DFT results

Crystal  Symmetry  Method  Result
CsKSnSeS2  C2/m  r2SCAN+rVV10  unit cell volume 802.6 Å³; number of atoms in the cell 24
MgSn2As2  R-3m  HSE06 hybrid DFT  unit-cell volume (hexagonal axes) 361.3 Å³; number of formula units Z 3
Pt4Al4Si3  P-43m  r2SCAN meta-GGA  conventional cell volume (11 atoms) 194.5 Å³
Al2In2P2AsSb  Pmm2  BLYP  unit-cell volume 221.6 Å³; number of formula units Z 1; volume per atom 27.70 Å³
SnCSi$_6$  R3m, #160  DFT (PBE)  volume of the conventional unit cell (hexagonal axes) 457.6 Å³; number of atoms in the cell 24; volume per atom 19.07 Å³
Mg4RhZn  P4/mmm  SevenNet-l3i5 (machine-learned potential)  unit cell volume 109.2 Å³; number of atoms in the cell 6
TiTa4NbC6  Cm  DFT (PBE)  unit cell volume 265.4 Å³; number of formula units Z 2
LiMg$_2$AlO$_4$  Fmmm, #69  r2SCAN meta-GGA  unit cell volume (Z = 8) 552.3 Å³
Ca$_2$IrRhZn$_4$  Amm2, #38  r2SCAN+SOC  conventional cell volume 302.7 Å³; number of atoms in the cell 16
Ti$_3$Ir$_3$Ge$_2$Si  P3, #143  DFT (PBE)  cell volume V (Z = 1) 137.8 Å³; volume per atom 15.31 Å³
C36 ZrFe2  P63/mmc  r2SCAN meta-GGA  unit cell volume 359.5 Å³; number of atoms in the cell 24
NaCdBi  Pnma  r2SCAN+rVV10  volume of the unit cell 337.6 Å³; number of atoms in the cell 12; volume per atom 28.13 Å³
Pb$_4$S$_2$TeSe  Fmm2, #42  MACE-MPA-0 (machine-learned potential)  volume of the conventional unit cell 987.8 Å³; number of formula units Z 4
GeTa$_2$SbS$_4$  P$\bar{3}$m1, #164  vdW-DF3-opt2  unit cell volume 160.9 Å³; number of atoms in the cell 8
Fr$_2$PdH$_4$  I4/mmm, #139  M06-SX  unit cell volume (Z = 2) 363.9 Å³; volume per atom 26.00 Å³
costibite cobalt antimony sulfide  -  DFT (PBEsol)  unit cell volume (Z = 2) 98.71 Å³